According to HSE, the (101) surface of SrCrF4 (space group I4/mcm) (outermost layer F, subsurface Cr, from the bulk band edges) has a surface ionization potential of 6.1 eV.
At the r²SCAN+rVV10 level, the (001) surface of LiInTe (space group P4/nmm) shows a surface ionization potential of 4.2 eV.
According to HSE, the (100) surface of InGaPAs (space group Pmm2) (10.1 Å thin film) has a surface ionization potential of 5.3 eV.
At the r²SCAN+U level, the (001) surface of K2Fe(SO4)2·6H2O (space group P21/c) (ending in H (out of OH2) over H, OH (out of OH2), 2 O, H, K, SO2H, O, H, FeO2, H, O, SO2H, K, H, 2 O, OH2, H, H, OH2 and 2 O, from the bulk band edges) shows a surface ionization potential of 5.2 eV.
According to HSE, the (110) surface of moganite (SiO2) (space group C2/c) (ending in Si over O, from the bulk band edges) has a surface ionization potential of 9.1 eV. As measured, SiO2 (amorphous) has a surface ionisation energy of 9.4 eV.
At the HSE level, the (110) surface of Y3SbO7 (space group Cmcm) (outermost layer half a plane of O, subsurface 2 O and Y, from the bulk band edges) shows a surface ionization potential of 7.0 eV.